Computed values

- zinc blende Si₀.₅Ge₀.₅, B_Ge-Ga_Si complex, atomically ordered alloy: hybrid DFT (HSE06) binding energy (Fermi energy at the valence band edge, energy cost of separating the pair) -0.36 eV, binding energy (Fermi energy at mid-gap, energy cost of separating the pair) -0.36 eV, binding energy (Fermi energy at the conduction band edge, energy cost of separating the pair) -0.36 eV, binding energy (neutral pair from neutral constituents, energy cost of separating the pair) -0.36 eV
- wurtzite GaN (space group P6₃mc), Ca_Ga-V_Ga complex: DFT (r2SCAN) (remark: the host may rearrange around Ca_Ga–v_Ga(-1); Ca_Ga–v_Ga can rearrange into a lower defect) binding energy (Ca_Ga⁻ + V_Ga⁰ -> (Ca_Ga–V_Ga)⁻, energy cost of separating the pair) 0.42 eV
- diamond cubic Si (space group Fd-3m), B_Si-Zn_Si complex: hybrid DFT (HSE06) binding energy (Fermi energy at the valence band edge, energy cost of separating the pair) 0.48 eV, binding energy (Fermi energy at mid-gap, energy cost of separating the pair) -0.01 eV, binding energy (Fermi energy at the conduction band edge, energy cost of separating the pair) -0.77 eV, binding energy (neutral pair from neutral constituents, energy cost of separating the pair) 0.48 eV
- CuAu-type In₀.₅Ga₀.₅As, V_As-V_In complex, atomically ordered alloy: hybrid DFT (HSE06) (remark: v_In can rearrange into a lower defect) binding energy (V_As⁺ + V_In⁰ -> (V_As–V_In)⁺, energy cost of separating the pair) 1.66 eV, binding energy (V_As⁺ + V_In⁻ -> (V_As–V_In)⁰, energy cost of separating the pair) 1.63 eV
- monoclinic ZrO2 (space group P21/c), Sr on Zr's site next to Y on Zr's site: hybrid DFT (HSE06) binding energy (Sr_Zr²⁻ + Y_Zr⁻ -> (Sr_Zr–Y_Zr)³⁻, energy cost of separating the pair) -0.29 eV
- ferroelectric orthorhombic HfO₂, Sc_Hf-Si_Hf complex: PBE0 (remark: the host may rearrange around Sc_Hf–Si_Hf(+1)) binding energy (Sc_Hf⁰ + Si_Hf⁺ -> (Sc_Hf–Si_Hf)⁺, energy cost of separating the pair) 0.26 eV
- beta-N₄Si₃, Hf_Si-V_N complex: DFT (r2SCAN) binding energy (Hf_Si⁰ + V_N³⁺ -> (Hf_Si–V_N)³⁺, energy cost of separating the pair) 1.06 eV, binding energy (Hf_Si⁰ + V_N⁺ -> (Hf_Si–V_N)⁺, energy cost of separating the pair) 1.55 eV, binding energy (Hf_Si⁰ + V_N⁰ -> (Hf_Si–V_N)⁰, energy cost of separating the pair) 2.23 eV, binding energy (Hf_Si⁰ + V_N⁻ -> (Hf_Si–V_N)⁻, energy cost of separating the pair) 2.29 eV, binding energy (Hf_Si⁻ + V_N⁻ -> (Hf_Si–V_N)²⁻, energy cost of separating the pair) 2.19 eV, binding energy (Hf_Si⁻ + V_N²⁻ -> (Hf_Si–V_N)³⁻, energy cost of separating the pair) 1.69 eV
- cubic BN (space group F-43m), O_N-S_N complex: hybrid DFT (HSE06) binding energy (O_N⁺ + S_N⁺ -> (O_N–S_N)²⁺, energy cost of separating the pair) -0.77 eV, binding energy (O_N⁻ + S_N⁺ -> (O_N–S_N)⁰, energy cost of separating the pair) 1.40 eV
- alpha-Al₂O₃ (space group R-3c), Hᵢ-Oᵢ complex: hybrid DFT (HSE06) (remark: the host may rearrange around H_i–O_i(-3)) binding energy (Hᵢ⁻ + Oᵢ²⁻ -> (Hᵢ–Oᵢ)³⁻, energy cost of separating the pair) -0.25 eV
- β-CSi, C_Si-V_Si complex: hybrid DFT (HSE06) (remark: C_Si–v_Si can rearrange into a lower defect; v_Si can rearrange into a lower defect) binding energy (Fermi energy at mid-gap, energy cost of separating the pair) 0.46 eV, binding energy (Fermi energy at the conduction band edge, energy cost of separating the pair) 0.34 eV, binding energy (neutral pair from neutral constituents, energy cost of separating the pair) 0.46 eV
- bixbyite In₂O₃ (space group Ia-3), Ga_In-N_O complex: hybrid DFT (HSE06) binding energy (Ga_In⁰ + N_O³⁺ -> (Ga_In–N_O)³⁺, energy cost of separating the pair) 0.94 eV, binding energy (Ga_In⁰ + N_O²⁺ -> (Ga_In–N_O)²⁺, energy cost of separating the pair) 0.99 eV, binding energy (Ga_In⁰ + N_O⁺ -> (Ga_In–N_O)⁺, energy cost of separating the pair) 0.60 eV, binding energy (Ga_In⁰ + N_O⁰ -> (Ga_In–N_O)⁰, energy cost of separating the pair) 0.11 eV, binding energy (Ga_In⁰ + N_O⁻ -> (Ga_In–N_O)⁻, energy cost of separating the pair) -0.02 eV
- w-AlN, Be_Al-V_Al complex: hybrid DFT (HSE06) (remark: Be_Al–v_Al(+1) can rearrange into a lower defect; the host may rearrange around Be_Al–v_Al(+1); Be_Al–v_Al can rearrange into a lower defect; v_Al can rearrange into a lower defect) binding energy (Be_Al⁰ + V_Al⁺ -> (Be_Al–V_Al)⁺, energy cost of separating the pair) 1.17 eV
- quartz (O₂Si) (space group P3₂21), C_O-Mg_Si complex: hybrid DFT (HSE06) binding energy (C_O⁰ + Mg_Si⁻ -> (C_O–Mg_Si)⁻, energy cost of separating the pair) 1.99 eV, binding energy (C_O⁰ + Mg_Si²⁻ -> (C_O–Mg_Si)²⁻, energy cost of separating the pair) -0.59 eV
- β-Ga2O3 (space group C2/m), In on Ga's site next to a vacancy of Ga: hybrid DFT (HSE06) (remark: In_Ga–v_Ga can rearrange into a lower defect; v_Ga can rearrange into a lower defect) binding energy (neutral pair from neutral constituents, energy cost of separating the pair) 0.00 eV
- α-quartz GeO₂ (space group P3₁21), P_Ge-V_O complex: hybrid DFT (HSE06) (remark: P_Ge–v_O(0) is lower with its parts further apart) binding energy (neutral pair from neutral constituents, energy cost of separating the pair) -0.27 eV
- zinc-blende GaAs (space group F-43m), Se on As's site next to a vacancy of As: hybrid DFT (HSE06) (remark: Se_As–v_As(-2) can rearrange into a lower defect; Se_As–v_As can rearrange into a lower defect; v_As can rearrange into a lower defect) binding energy (Se_As⁺ + V_As⁻ + 2 e⁻ -> (Se_As–V_As)²⁻, energy cost of separating the pair) 0.73 eV
- α-OSn, Ga_Sn-Na_Sn complex: hybrid DFT (HSE06) binding energy (Fermi energy at the valence band edge, energy cost of separating the pair) 0.35 eV, binding energy (Fermi energy at mid-gap, energy cost of separating the pair) 0.13 eV, binding energy (Fermi energy at the conduction band edge, energy cost of separating the pair) -0.09 eV, binding energy (neutral pair from neutral constituents, energy cost of separating the pair) 0.51 eV
- ordered Hf₀.₅Zr₀.₅O₂ (space group Pc), Si_Hf-Sr_Hf complex, atomically ordered alloy: hybrid DFT (HSE06) (remark: the host may rearrange around Si_Hf–Sr_Hf(0)) binding energy (Si_Hf⁰ + Sr_Hf⁰ -> (Si_Hf–Sr_Hf)⁰, energy cost of separating the pair) 1.69 eV
- zircon-type O₄SiZr, P_Si-Hᵢ complex: hybrid DFT (HSE06) binding energy (P_Si⁺ + Hᵢ⁺ -> (P_Si–Hᵢ)²⁺, energy cost of separating the pair) -0.34 eV, binding energy (P_Si⁺ + Hᵢ⁻ -> (P_Si–Hᵢ)⁰, energy cost of separating the pair) 0.56 eV, binding energy (P_Si⁻ + Hᵢ⁻ -> (P_Si–Hᵢ)²⁻, energy cost of separating the pair) 0.13 eV
- wurtzite OZn, Li_Zn-Na_Zn complex: hybrid DFT (HSE06) (remark: a level of Li_Zn(0) may be missing; Li_Zn probably holds its hole too weakly here; a level of Na_Zn may be missing) binding energy (Fermi energy at the valence band edge, energy cost of separating the pair) 0.39 eV, binding energy (neutral pair from neutral constituents, energy cost of separating the pair) 0.39 eV
- 2H-Se₂W, Mo_W-V_Se complex: DFT (r2SCAN) binding energy (Mo_W⁰ + V_Se⁰ -> (Mo_W–V_Se)⁰, energy cost of separating the pair) -0.03 eV, binding energy (Mo_W⁰ + V_Se⁻ -> (Mo_W–V_Se)⁻, energy cost of separating the pair) 0.15 eV
- A-La₂O₃, Sr_La-V_La complex: hybrid DFT (HSE06) (remark: the host may rearrange around Sr_La–v_La(0); the host may rearrange around v_La(0)) binding energy (neutral pair from neutral constituents, energy cost of separating the pair) 1.20 eV
- zinc-blende InP (space group F-43m), Se on P's site next to a vacancy of P: hybrid DFT (HSE06) (remark: the host may rearrange around Se_P–v_P(0)) binding energy (Se_P⁺ + V_P⁻ -> (Se_P–V_P)⁰, energy cost of separating the pair) 0.46 eV
- cubic GaP, Mg_Ga-Hᵢ complex: hybrid DFT (HSE06) binding energy (Fermi energy at the valence band edge, energy cost of separating the pair) 0.78 eV, binding energy (Fermi energy at mid-gap, energy cost of separating the pair) 0.78 eV, binding energy (Fermi energy at the conduction band edge, energy cost of separating the pair) -0.20 eV, binding energy (neutral pair from neutral constituents, energy cost of separating the pair) 2.41 eV
- sinoite (N₂OSi₂), Hᵢ-Hᵢ complex: hybrid DFT (HSE06) binding energy (Fermi energy at the valence band edge, energy cost of separating the pair) -0.83 eV, binding energy (Fermi energy at mid-gap, energy cost of separating the pair) 2.25 eV, binding energy (neutral pair from neutral constituents, energy cost of separating the pair) 4.47 eV
- zinc blende CdTe (space group F-43m), As_Te-V_Cd complex: DFT (r2SCAN) (remark: the host may rearrange around As_Te–v_Cd(-1); As_Te–v_Cd can rearrange into a lower defect) binding energy (As_Te⁻ + V_Cd⁰ -> (As_Te–V_Cd)⁻, energy cost of separating the pair) 0.37 eV
- fluorite CaF₂, La_Ca-Hᵢ complex: hybrid DFT (HSE06) (remark: the host may rearrange around La_Ca–H_i(-2); the host may rearrange around La_Ca(-1)) binding energy (La_Ca⁻ + Hᵢ⁻ -> (La_Ca–Hᵢ)²⁻, energy cost of separating the pair) 0.11 eV
- monoclinic GaInO₄Zn (space group P2/m), N_O-V_Ga complex, atomically ordered alloy: PBE0 (remark: the host may rearrange around N_O–v_Ga(0); the host may rearrange around v_Ga(0); v_Ga can rearrange into a lower defect) binding energy (N_O⁰ + V_Ga⁰ -> (N_O–V_Ga)⁰, energy cost of separating the pair) 3.36 eV
- HfSiO4 (space group I41/amd), F on O's site next to interstitial H: PBE0 (remark: the host may rearrange around F_O–H_i(-2); the host may rearrange around F_O(-1)) binding energy (F_O⁻ + Hᵢ⁻ -> (F_O–Hᵢ)²⁻, energy cost of separating the pair) -0.35 eV
- rhombohedral perovskite AlLaO₃, N_O-Sr_La complex: DFT (r2SCAN) (remark: the host may rearrange around N_O–Sr_La(+1); the host may rearrange around N_O(+2)) binding energy (N_O²⁺ + Sr_La⁻ -> (N_O–Sr_La)⁺, energy cost of separating the pair) 0.43 eV
- molybdenite (MoS₂) (space group P6₃/mmc), P_S-Ti_Mo complex: hybrid DFT (HSE06) (remark: P_S–Ti_Mo(-3) may not be converged) binding energy (Fermi energy at the conduction band edge, energy cost of separating the pair) -1.33 eV
- zinc blende GaSb, Zn_Ga-Hᵢ complex: hybrid DFT (HSE06) binding energy (Fermi energy at the valence band edge, energy cost of separating the pair) 0.54 eV, binding energy (Fermi energy at mid-gap, energy cost of separating the pair) 0.54 eV, binding energy (neutral pair from neutral constituents, energy cost of separating the pair) 1.29 eV